Q: What does r²SCAN give for CaRh2B2 [I4/mmm]?
A: The formation energy is -0.63 eV per atom.

Task: estimate the r²SCAN result for Sr6HoSc(BO3)6 [R-3].
Answer: elastic constant (C11) 130 GPa, elastic constant (C12) 45.3 GPa, elastic constant (C13) 49.2 GPa, elastic constant (C33) 180 GPa, elastic constant (C44) 48.4 GPa and elastic constant (C14) -3.0 GPa

Task: estimate the r²SCAN result for Pt4Cu3 [R3] (-0.5% uniaxial strain along [1-100]).
Answer: volume 13.9 Å³ per atom

Task: estimate the vdW-DF-cx result for Ag4SnSb (110) [P4/mmm] (10.5 Å thick film).
Answer: work function 4.51 eV

Task: estimate the r2SCAN and r2SCAN+rVV10 result for CdZnSe2 [R3m].
Answer: refractive indices for light polarised (across c) 2.550 and refractive indices for light polarised (along c) 2.573

Q: What does r²SCAN give for Mg2CdPbSeTe3 [Pm]?
A: The theoretical band gap is 1.53 eV.

Task: estimate the CCSD(T) embedded in RPA+ result for hydrogen diffusing interstitially in cuprite copper(I) oxide (1+ charge state) (remark: this method missed its lab check).
Answer: migration barrier (in all three dimensions) 0.20 eV

Task: estimate the r2SCAN+rVV10 result for Ag2PdAuCl8 [P-1].
Answer: theoretical band gap 0.00 eV

Q: What does PET-OMAD-S (machine-learned potential) give for MgPb3SnS5 [R3m] (-1.2% [0001] uniaxial strain)?
A: The lowest optical phonon at the zone centre (negative if imaginary) is 34.54 cm⁻¹.

Q: What does rigid-ion Morse (force field) give for BaSr2NiO4 [C2/c] (P = 5 GPa)?
A: The volume is 16.0 Å³ per atom.

Task: estimate the HISS+SOC result for Sc2Zr2N3 [C2/m].
Answer: density of states within about 0.2 eV of the Fermi level 0.253 states/eV per atom

Task: estimate the r²SCAN result for Hg2CdZnS4 [I-42m] (at 300 K).
Answer: frequency below which heat is carried (50%) 40 cm-1 and frequency below which heat is carried (90%) 94 cm-1

Q: What does r2SCAN+rVV10 give for the (001) surface of C4H14CdCl4N2 [P21/c] (ending in H (out of HCl) over Cl (out of HCl) and H, from the bulk band edges)?
A: The surface ionization energy is 7.13 eV.

Q: What does r2SCAN+U give for AgCoPO4 [P-1]?
A: The Curie Weiss temperature is -16 K.

Q: What does r²SCAN give for Li4Ca4Si2S5 [P-3m1]?
A: The formation energy is -1.66 eV per atom.

Task: estimate the HISS result for PoCl [C2/m] (biaxially strained by +2.25% in the (001) plane).
Answer: theoretical smallest direct gap 1.208 eV

Task: estimate the r2SCAN+rVV10 result for C5H7ClN2O3S [P21/c].
Answer: field gradient Vzz (S) -1.26 ×10²¹ V/m², field gradient's asymmetry (S) 0.76, quadrupole coupling size (S) 2.11 MHz, highest NQR line (S) 1.15 MHz, field gradient Vzz (Cl) 35.7 ×10²¹ V/m² and field gradient's asymmetry (Cl) 0.20

Task: estimate the r²SCAN result for Pd5SnSb [P4/mmm].
Answer: theoretical band gap 0.00 eV

Task: estimate the r²SCAN result for HfNF [P21/c].
Answer: vibrational free energy (50 K) 63 meV/atom, vibrational free energy (100 K) 61 meV/atom, vibrational free energy (200 K) 50 meV/atom, vibrational free energy (298 K) 32 meV/atom, vibrational free energy (600 K) -61 meV/atom and vibrational free energy (1000 K) -241 meV/atom

Q: What does r2SCAN+U give for AgCu3Co4O12 [Im-3]?
A: The permittivity at 633 nm (ε1) is 11 and the permittivity at 633 nm (ε2) is 5.1.

Task: estimate the HSE result for Au3NbSeTe3 [R3m].
Answer: formation energy -0.38 eV per atom

Q: What does r2SCAN+rVV10 give for Rb2KInSb2 [Ibam]?
A: The theoretical least direct gap is 1.18 eV and the theoretical band gap with spin-orbit coupling is 1.05 eV.

Q: What does r2SCAN+rVV10 give for MgIn2Se4 (magnesium indium selenide) [R-3m]?
A: The electron mass (in the ab plane) is 0.14 m_e and the electron mass (along c) is 0.16 m_e.

Task: estimate the r2SCAN+rVV10 with HSE06 band edges result for RbI(100) grown on Mg3P2(100).
Answer: valence offset (film less substrate) -1.55 eV and conduction offset (film less substrate) 0.82 eV

Q: What does LAK give for Pb2MgN6C6O6 [R-3]?
A: The theoretical smallest direct gap is 4.350 eV.

Task: estimate the r2SCAN+rVV10 with HSE06 band edges result for a substitutional phosphorus impurity at the sulfur site (P_S) in rock-salt strontium sulphide [Fm-3m] (defect formation energy minimized over growth conditions).
Answer: formation energy with Fermi level in mid gap 1.06 eV

Task: estimate the GGA-PBEsol result for a neutral iridium antisite on the aluminum site (Ir_Al) (4-fold site) in IrAl6Si2 [P31m] (27-atom host supercell, chemical potentials taken from the elemental phases).
Answer: formation energy -0.49 eV

Q: What does r²SCAN give for Sc2Rh3In2 [R-3m]?
A: The resistivity times mean free path along worst axis is 16.9 ×10⁻¹⁶ Ω m².

Q: What does r2SCAN+SOC give for holes in HfGeTe [P4/nmm] (remark: The undoped crystal's own electrons and holes change the coefficient by 10 μV/K or more up to 10²¹ per cm³ at 300 K, up to 10²¹ at 600 K and up to 10²¹ at 900 K, and the second set's often at heavier doping and lower temperature too. Those values, of which some even have their sign reversed, hang on the overlap, and on giving electrons and holes the same relaxation time. r2SCAN can close a real gap. HSE06 gives these bands no gap)?
A: The Seebeck coefficient at 300 K (doping 1e+20 per cm³) is -4 μV/K.

Q: What does r2SCAN+rVV10 give for the 119Sn Mössbauer parameters of TiSnS3 [Pnma]?
A: The isomer shift against CaSnO3 or SnO2 (Sn) is 3.29 mm/s, the quadrupole splitting (Sn) is 1.03 mm/s, the field gradient Vzz (Sn) is -11.7 ×10²¹ V/m² and the field gradient's asymmetry (Sn) is 0.57.

Task: estimate the r2SCAN+SOC result for n-type carriers in tetragonal molybdenum digermanide (remark: The undoped crystal's own electrons and holes change the coefficient by 10 μV/K or more up to 10²¹ per cm³ at 300 K, up to 10²¹ at 600 K and up to 10²¹ at 900 K, and the second set's often at heavier doping and lower temperature too. Those values hang on the overlap, and on giving electrons and holes the same relaxation time. HSE06 gives these bands no gap).
Answer: Seebeck coefficient at 600 K (doping 1e+18 per cm³) -27 μV/K, Seebeck coefficient at 600 K (doping 1e+19 per cm³) -27 μV/K, Seebeck coefficient at 600 K (doping 1e+20 per cm³) -30 μV/K and Seebeck coefficient at 600 K (doping 1e+21 per cm³) -50 μV/K

Task: estimate the r²SCAN result for CrFe3 [Pm-3n].
Answer: field gradient Vzz (Cr) 0.00 ×10²¹ V/m², field gradient Vzz (Fe) -4.60 ×10²¹ V/m² and field gradient's asymmetry (Fe) 0.00